[r2SCAN+U] KNiH9C2O10 (P-1, No. 2): ratio of bulk to shear moduli (K/G) = 2.07, longitudinal sound velocity vL = 5.24 km s⁻¹, speed of sound (transverse waves) = 2.84 km s⁻¹, average acoustic velocity = 3.17 km s⁻¹, T_Debye = 455 K, minimum lattice contribution to the thermal conductivity = 1.4 W/mK
[SevenNet-l3i5 (machine-learned potential)] Ba2Zn2PAsO (010) surface (Cm, No. 8), 4.0 Å slab: surface energy per unit area = 0.5 J/m2
[r2SCAN] Sc5Co2Sb (I4/mcm, No. 140): density of states at the Fermi level = 0.70 per eV per atom
[r2SCAN] Hf2NbFe5B2 (P4/mbm, No. 127): electric field gradient (EFG) Vzz at hafnium nuclei = 7.03 ×10²¹ V/m², ηQ(Hf) = 0.54, Hf NQCC (absolute value) = 573 MHz, highest pure quadrupole resonance frequency of hafnium = 119 MHz, electric field gradient (EFG) Vzz at niobium nuclei = -1.27 ×10²¹ V/m², ηQ(Nb) = 0.00
[r2SCAN] ZrNi4Si2 (P42/mnm): electric field gradient (EFG) Vzz at zirconium nuclei = -2.16 ×10²¹ V/m², ηQ(Zr) = 0.41, Zr NQCC (absolute value) = 9.18 MHz, highest pure quadrupole resonance frequency of zirconium = 2.67 MHz, electric field gradient (EFG) Vzz at nickel nuclei = 0.60 ×10²¹ V/m², ηQ(Ni) = 0.75
[r2SCAN+rVV10] Tl4InCl5 (I4, No. 79): mean Bader effective charge QB of Tl = 0.72 e, mean Bader effective charge QB of In = 0.75 e, mean Bader effective charge QB of Cl = -0.73 e
[r2SCAN] Pr6Si4S17 (P-1) (remark: 4f levels left out): energy above hull (E_hull) = 6 meV per atom, crystal density = 3.87 g/cm3; vs experimental value: density = 4.016 g/cm³ (triclinic, calculated from X-ray cell)
[r2SCAN shifted to the HSE06 gap] LaMoN3 (C2/c, No. 15): real part of the refractive index at 589 nm with the electric field 30° off the a axis = 2.76, index of refraction along b at a wavelength of 589 nm = 2.84, refractive index (589 nm, 48° from c) = 3.07
[r2SCAN, Reuss's bound at 300 K] Mg2VP3N8 (R3, No. 146): r2SCAN Reuss-averaged bulk modulus at room temperature = 169.5 GPa
[r2SCAN+rVV10] CuGa5Se4S4 (P-42m, No. 111): V/N = 22 Å³ per atom
[r2SCAN+rVV10] ScSiSe3 (R-3): √⟨u_c²⟩ of Sc at 298 K = 0.126 Å, r.m.s. amplitude of thermal vibration of Sc transverse to the c-axis at T = 298 K = 0.090 Å, √⟨u_c²⟩ of Si at 298 K = 0.109 Å, r.m.s. amplitude of thermal vibration of Si transverse to the c-axis at T = 298 K = 0.091 Å, √⟨u_c²⟩ of Se at 298 K = 0.115 Å, r.m.s. amplitude of thermal vibration of Se transverse to the c-axis at T = 298 K = 0.094 Å
[PBE+U] Pb2MnO4 (P-421c): calculated VBM–CBM gap = 0.8 eV
[r2SCAN] MoCr5Si2 (P-4m2, No. 115): electric field gradient (EFG) Vzz at molybdenum nuclei = 7.06 ×10²¹ V/m², ηQ(Mo) = 0.16, Mo NQCC (absolute value) = 3.76 MHz, highest pure quadrupole resonance frequency of molybdenum = 1.12 MHz, electric field gradient (EFG) Vzz at silicon nuclei = -0.98 ×10²¹ V/m², ηQ(Si) = 0.19
[r2SCAN] Ta3B2S3 (P3m1, No. 156): magnetization M = 0.0 μB per atom
[HSE06] Zn2SnS4 (I-4, No. 82): V/N = 23 Å³ per atom
[PBEsol] V2Al (Cmcm, No. 63), (010) biaxial strain, ε = +3%: lowest zone-center optical phonon frequency (negative if imaginary) = 128.6 cm⁻¹